Crystal; Symmetry; Method; Remark; Result
SrNiGeZn₂; Cmcm, orthorhombic; r²SCAN; -; "volume of the conventional unit cell (Z = 4) 374.9 Å³; volume per atom 18.75 Å³"
Mg2SnGeSe6; R3; PBEsol; -; "unit-cell volume (hexagonal axes) 697.3 Å³; number of formula units Z 3"
Pd₂GaSb (palladium gallium antimonide); Pmn2₁, orthorhombic; PBEsol; -; "unit cell volume (8 atoms) 139.5 Å³; volume per atom 17.44 Å³"
HfSnS₄ (hafnium tin sulfide); C2/m, monoclinic; PBE+D3(BJ); -; cell volume V (Z = 2) 267.4 Å³
intermetallic Mo₃W₃Ir₄Ni₂; Imm2, orthorhombic; r²SCAN; -; unit-cell volume (24 atoms) 344.7 Å³
GaSeCl; Pnnm; HSE06+D3; -; "unit cell volume (12 atoms) 294.7 Å³; volume per atom 24.56 Å³"
MgIn₂SnO₆ (magnesium indium tin oxide); R3, rhombohedral; HSEsol; -; "conventional cell volume (hexagonal axes) 350.1 Å³; number of atoms in the cell 30"
Li6AlTa24Se49; C2/m; r²SCAN+D4; -; "cell volume 3517 Å³; number of formula units Z 2; volume per atom 21.98 Å³"
descloizite (PbZnVO₅H); -; r²SCAN; -; "volume of the conventional unit cell 432.4 Å³; number of formula units Z 4"
ZnHgI₄ (zinc mercury iodide); P4̄m2, tetragonal; PBE+D3(BJ); -; "cell volume V 226.7 Å³; number of formula units Z 1"
intermetallic Ni₂MnGa; I4/mmm, tetragonal; r²SCAN; -; "unit cell volume 95.92 Å³; number of formula units Z 2"
LaFeO3; Pm-3m; PBE+U; doubtful; "unit cell volume 61.36 Å³; number of formula units Z 1"
CaSc₂FeO₆ (calcium scandium iron oxide); R3̄, rhombohedral; PBEsol; -; "unit cell volume (hexagonal axes, 30 atoms) 347.0 Å³; volume per atom 11.57 Å³"
Zn₂GeO₄; R3̄, rhombohedral; AM05; -; "unit cell volume (hexagonal axes) 1685 Å³; number of formula units Z 18"
Al₂Se₃ (aluminum selenide); Imm2, orthorhombic; PBEsol; -; "unit-cell volume 245.5 Å³; number of formula units Z 2; volume per atom 24.55 Å³"
intermetallic Ta₂RePd₂; I4/mmm, tetragonal; r²SCAN; -; "unit-cell volume 159.0 Å³; number of formula units Z 2; volume per atom 15.90 Å³"
W₄SeTe₇; P3m1, trigonal; rev-vdW-DF2; -; "unit-cell volume 297.8 Å³; number of formula units Z 1"
intermetallic Pd₆AgBi₂; C2/m, monoclinic; r²SCAN; -; "volume of the unit cell 313.0 Å³; number of atoms in the cell 18; volume per atom 17.39 Å³"
alpha-cristobalite-like CO₂; -; r²SCAN; -; conventional cell volume (Z = 4) 90.47 Å³
AuCoS₂ (gold cobalt sulfide); R3̄m, rhombohedral; HSE06; -; volume of the unit cell (hexagonal axes, 12 atoms) 202.9 Å³
AgTl2AlF6; Fm-3m; WC; -; volume of the unit cell (Z = 4) 606.3 Å³
ordered Sn₀.₁Si₀.₄Ge₀.₅; Imm2, orthorhombic; PBE; -; volume of the conventional unit cell (20 atoms) 465.6 Å³
intermetallic Ru₂Rh₃Pt₂; C2/m, monoclinic; BEEF-vdW; -; "unit-cell volume 204.3 Å³; number of formula units Z 2; volume per atom 14.60 Å³"
Cd₃MgSeTe₃; R3m, rhombohedral; HSE06; -; unit cell volume (hexagonal axes, 24 atoms) 794.6 Å³